First-principles data

We ran DFT-r2SCAN on SrAu2O4 (space group #88) and found that its a-axis thermal pressure coefficient at room temperature is 2.6 MPa/K, its thermal pressure coefficient along the b axis at room temperature is 2.6 MPa/K and its temperature derivative of thermal pressure in the c direction at room temperature is 3.0 MPa/K.